Simulation summary

[r²SCAN] CuAu-I ordered InGaAs2 (P-4m2): unit cell volume = 102.1 Å³, number of formula units Z = 1
[PBE] BaPbMn2O6 (P63/mmc): volume of the conventional unit cell (Z = 2) = 251.6 Å³
[LDA] tungsten disulphide (WS₂) (P6₃/mmc): conventional cell volume = 102.5 Å³, number of atoms in the cell = 6
[HSE06] Ti₂ZrC₃ (Immm): cell volume V (Z = 2) = 132.0 Å³
[r2SCAN+rVV10] ZnScInSe₄ (P2₁/m): cell volume V = 361.1 Å³, number of atoms in the cell = 14
[PET-OMat-S (machine-learned potential)] Hf2WC3 (I4/mmm): cell volume V (Z = 2) = 140.9 Å³
[r2SCAN+rVV10] CrTeAt (I4₁md): unit cell volume (24 atoms) = 736.1 Å³
[revPBE] SnWO₅ (I4mm): cell volume V = 275.4 Å³, number of atoms in the cell = 14, volume per atom = 19.67 Å³
[r2SCAN+U] Ag₂Ni₂TeO₆ (C2/m): cell volume = 275.0 Å³, number of atoms in the cell = 22
[PBEsol] BaTi2O5 (C2): unit-cell volume = 601.9 Å³, number of atoms in the cell = 48
[r2SCAN+rVV10] Ru₂Ge (Pnma): cell volume V (Z = 4) = 163.6 Å³
[PBEsol] CoAgCu (P3m1) (remark: not the ground state): cell volume V (Z = 1) = 38.94 Å³
[HSEsol] HfCoGe2 (P4/nmm): cell volume V (8 atoms) = 121.5 Å³
[LDA] AlB3P2As2 (Cmm2): unit cell volume (16 atoms) = 229.8 Å³, volume per atom = 14.36 Å³
[r²SCAN] NaLaRu₂O₆ (R32): volume of the unit cell (hexagonal axes, Z = 3) = 350.7 Å³
[HSEsol] CuSn4Se4I (P3m1): unit cell volume = 265.4 Å³, number of formula units Z = 1
[r²SCAN] CaPd₂Ge₂ (I4/mmm): unit-cell volume = 187.7 Å³, number of atoms in the cell = 10
[PET-OMAD-S (machine-learned potential)] La3Sc (Imm2): cell volume = 244.5 Å³, number of atoms in the cell = 8, volume per atom = 30.57 Å³
[PBE] CuIn2 (Amm2): unit-cell volume = 277.0 Å³, number of atoms in the cell = 12, volume per atom = 23.08 Å³
[SevenNet-l3i5 (machine-learned potential)] Na₄In₄As₃P (P1): unit cell volume = 332.4 Å³, number of formula units Z = 1
[PBE+D3(BJ)] beta-gallium monosulfide (P6₃/mmc): volume of the unit cell (Z = 4) = 174.3 Å³
[r²SCAN] SrY₂Te₂Br₄ (C2/m): volume of the unit cell = 678.2 Å³, number of formula units Z = 2, volume per atom = 37.68 Å³
[SCAN+rVV10] Mo₄GeC₂P (P6̄m2): unit cell volume (Z = 1) = 102.7 Å³
[optB88-vdW] TiZrSe₂Te₂ (C2/m): volume of the conventional unit cell (12 atoms) = 329.7 Å³